First-principles data

compound	space group	system	measured	method	remark	result
ZrCu2P2	Cmcm	-	-	r2SCAN	-	⟨ε2^inter⟩ (800–2500 nm) 37
Zr2Pd4ZnAl	P-3m1	-	-	PET-OMat-S (machine-learned potential)	without LO-TO splitting	highest optical phonon frequency at Γ 304 cm^-1
MgZnGa	P6_3mc	-	-	anisotropic Eliashberg theory in r2SCAN	-	anisotropic Eliashberg Tc (r2SCAN) 1.8 K
K3Ag(SO4)2	P-3m1	-	-	r2SCAN	-	K 3p PDOS per atom integrated over occupied states 6.0; VBM-referenced center of mass of the occupied K 3p partial DOS -11.67 eV; Ag 4d PDOS per atom integrated over occupied states 9.9; VBM-referenced center of mass of the occupied Ag 4d partial DOS -0.97 eV; S 3p PDOS per atom integrated over occupied states 1.2; VBM-referenced center of mass of the occupied S 3p partial DOS -6.32 eV
Ca3Zn2Sn3	Cmcm	-	-	r2SCAN	-	bare Drude plasma energy 1.65 eV; smallest principal value of unscreened ħω_p 1.32 eV; lowest plasmon frequency 12.70 eV; solar absorptance of an opaque sample 46 %; daylight transmittance of a 10 nm film 17 %; spectral width of the hyperbolic regime 0.00 eV
Y2ScAl2	Immm	-	-	r2SCAN	-	spontaneous magnetization 0.096 T; spin polarisation at the Fermi level 56 %
LaCu2Hg2	Fmmm	-	-	HSE06	-	mean atomic volume 21.5 Å³/atom
Mg2Te3	C2/c	at 300 K	-	r2SCAN+rVV10	-	κ_lat 1.4 W/m-K; lattice thermal conductivity without isotope scattering 1.4 W/m-K; lattice thermal conductivity of a polycrystal with 100 nm grains 1.1 W/m-K; thermal diffusivity due to phonons 1.0 mm²/s; CV 1.38 MJ/(m³ K); heat-capacity-weighted relative anharmonic linewidth (% of phonon frequency) 3.2
Ba5Ru2O10(10-10)	P6_3/mmc	outermost layer half a layer of Ba4O2, subsurface 2 O, from the bulk band edges	-	r2SCAN	-	VBM depth below vacuum 3.24 eV
Zr3MoC4	R-3m	-	-	r2SCAN	-	net magnetization 0.00 μB per atom
Cr3Al(110)	Pm-3n	outermost layer half a layer of Al, subsurface 2 Cr	-	r2SCAN	-	work function φ 4.11 eV
PbInCrF6	P-31c	-	-	r2SCAN+U	-	spin splitting between the valence band edges 0.19 eV; opposite-spin CBM relative to the overall CBM 0.17 eV
Ge4SSe2Te	R3m	-	-	r2SCAN	-	mean atomic volume 24.2 Å³/atom
EuCu5	P6/mmm	-	-	r2SCAN	-	400–700 nm absorption cross section per volume of a sphere in water in the small-particle limit 26 μm²/μm³; 700–1350 nm absorption cross section per volume of a sphere in water in the small-particle limit 3.7 μm²/μm³
C29H28O4	I-4	-	-	r2SCAN+rVV10	-	ΔEf -0.12 eV per atom
CaFe2N3	Cmc2_1	-	-	r2SCAN	-	mean atomic volume 12.5 Å³/atom
FeVCl6	C2/c	-	-	r2SCAN+U+rVV10	-	in-plane effective electron mass m*e,∥ 4.6 mₑ; electron DOS effective mass 5.8 mₑ; effective density of states in the conduction band at room temperature 3.5e+20 cm^-3; separation between the lowest conduction band and the next one of the same spin 0.25 eV; hole effective mass mp* 18 mₑ; in-plane mh* 13 mₑ
TaMoMn4	F-43m	-	-	r2SCAN	-	average atomic basin volume of tantalum from Bader analysis 16.1 Å³; average atomic basin volume of molybdenum from Bader analysis 17.6 Å³; average atomic basin volume of manganese from Bader analysis 12.7 Å³
Y2Rh2In	Immm	-	-	r2SCAN	metallic, and in good metals electrons carry most of the heat	electronic heat conductivity λe at room temperature by the Wiedemann–Franz–Lorenz law 20 W/m-K; K/G 3.22; longitudinal speed of sound 4.45 km/s; shear sound velocity 2.08 km/s; average sound velocity 2.35 km/s; θ_Debye 252 K; minimum lattice thermal conductivity κ_min 0.62 W/m-K
Ag4CuF6	P4/mnc	-	-	r2SCAN+U	-	energy above hull (E_hull) 50 meV per atom; theoretical density 6.72 g cm⁻³
B1 lead(II) selenide	-	-0.5% biaxial strain in the (110) plane	unstrained PbSe (halite, Fm-3m): band gap 0.27 eV	HSE06	-	theoretical E_gap 0.64 eV
CaBi2Se4	R-3m	-	-	r2SCAN+rVV10 and r2SCAN	-	frequency of the most intense Raman mode 54 cm^-1; area percentage of the strongest Raman peak 33; Raman efficiency of the strongest peak 12000 ×10⁻⁹ per cm per sr; summed Raman efficiency ΣS_i (all peaks) 37000 ×10⁻⁹ per cm per sr; orientationally averaged clamped-ion permittivity 10.39
HgZnS2	I-42d	at 300 K	-	r2SCAN	-	κ_lat (a axis) 1.2 W/m-K; LTC along the b-axis 1.2 W/m-K; lattice part of the thermal conductivity along c 1.3 W/m-K
Lu2W3O12	R-3c	-	-	HSE06	-	theoretical smallest valence-to-conduction band separation at the same k-point 6.26 eV